Computed values

r2SCAN predicts that ordered ScHf₀.₅Zr₀.₅As₂ (No. 10) (remark: metallic, and in good metals electrons carry most of the heat) has a bulk/shear modulus ratio of 1.61, a longitudinal wave velocity of 5.43 km s⁻¹, a speed of sound (transverse waves) of 3.16 km s⁻¹, a Debye-averaged speed of sound of 3.51 km s⁻¹, a Debye temperature θD of 384 K and a κL,min of 0.88 W/(m·K).

r2SCAN gives GdBe₁₃ (No. 226) (remark: metallic, and in good metals electrons carry most of the heat) a bulk/shear modulus ratio of 0.85, a longitudinal wave velocity of 9.18 km s⁻¹, a speed of sound (transverse waves) of 6.20 km s⁻¹, a Debye-averaged speed of sound of 6.77 km s⁻¹, a Debye temperature θD of 951 K and a κL,min of 2.7 W/(m·K).

r2SCAN predicts that atokite (Pd₃Sn) (remark: metallic, and in good metals electrons carry most of the heat) has a bulk/shear modulus ratio of 2.71, a longitudinal wave velocity of 4.69 km s⁻¹, a speed of sound (transverse waves) of 2.33 km s⁻¹, a Debye-averaged speed of sound of 2.62 km s⁻¹, a Debye temperature θD of 309 K and a κL,min of 0.82 W/(m·K).

r2SCAN+U gives Cu₂FeCrO₄ (No. 164) a bulk/shear modulus ratio of 2.89, a longitudinal wave velocity of 6.67 km s⁻¹, a speed of sound (transverse waves) of 3.25 km s⁻¹, a Debye-averaged speed of sound of 3.65 km s⁻¹, a Debye temperature θD of 485 K and a κL,min of 1.5 W/(m·K).

r2SCAN gives Sc4IrPd2Sn (R-3m) (remark: metallic, and in good metals electrons carry most of the heat) a bulk/shear modulus ratio of 3.22, a longitudinal wave velocity of 4.61 km s⁻¹, a speed of sound (transverse waves) of 2.16 km s⁻¹, a Debye-averaged speed of sound of 2.43 km s⁻¹, a Debye temperature θD of 273 K and a κL,min of 0.71 W/(m·K).

r2SCAN predicts that Ta₄Pt₅Zn (No. 123) (remark: metallic, and in good metals electrons carry most of the heat) has a bulk/shear modulus ratio of 2.09, a longitudinal wave velocity of 4.66 km s⁻¹, a speed of sound (transverse waves) of 2.52 km s⁻¹, a Debye-averaged speed of sound of 2.81 km s⁻¹, a Debye temperature θD of 334 K and a κL,min of 0.86 W/(m·K).

r2SCAN predicts that Zr₂MnFe₃ (No. 194) (remark: metallic, and in good metals electrons carry most of the heat) has a bulk/shear modulus ratio of 1.63, a longitudinal wave velocity of 5.63 km s⁻¹, a speed of sound (transverse waves) of 3.27 km s⁻¹, a Debye-averaged speed of sound of 3.63 km s⁻¹, a Debye temperature θD of 436 K and a κL,min of 1.1 W/(m·K).

r2SCAN+rVV10 gives MgAs₂ (No. 14) a bulk/shear modulus ratio of 2.39, a longitudinal wave velocity of 4.29 km s⁻¹, a speed of sound (transverse waves) of 2.23 km s⁻¹, a Debye-averaged speed of sound of 2.49 km s⁻¹, a Debye temperature θD of 249 K and a κL,min of 0.55 W/(m·K).

r2SCAN+rVV10 gives Ag₂GeTe₃ (No. 9) a bulk/shear modulus ratio of 2.95, a longitudinal wave velocity of 2.90 km s⁻¹, a speed of sound (transverse waves) of 1.40 km s⁻¹, a Debye-averaged speed of sound of 1.58 km s⁻¹, a Debye temperature θD of 150 K and a κL,min of 0.33 W/(m·K).

r2SCAN gives La₃Ge₃Si (No. 44) (remark: metallic, and in good metals electrons carry most of the heat) a bulk/shear modulus ratio of 1.62, a longitudinal wave velocity of 4.61 km s⁻¹, a speed of sound (transverse waves) of 2.68 km s⁻¹, a Debye-averaged speed of sound of 2.98 km s⁻¹, a Debye temperature θD of 302 K and a κL,min of 0.65 W/(m·K).

r2SCAN predicts that Ti₃Ir₂Pt (No. 65) (remark: metallic, and in good metals electrons carry most of the heat) has a bulk/shear modulus ratio of 2.61, a longitudinal wave velocity of 5.14 km s⁻¹, a speed of sound (transverse waves) of 2.59 km s⁻¹, a Debye-averaged speed of sound of 2.91 km s⁻¹, a Debye temperature θD of 351 K and a κL,min of 0.94 W/(m·K).

r2SCAN+rVV10 predicts that C6H5N2Cl (P-1) has a bulk/shear modulus ratio of 3.06, a longitudinal wave velocity of 3.69 km s⁻¹, a speed of sound (transverse waves) of 1.76 km s⁻¹, a Debye-averaged speed of sound of 1.98 km s⁻¹, a Debye temperature θD of 264 K and a κL,min of 0.80 W/(m·K).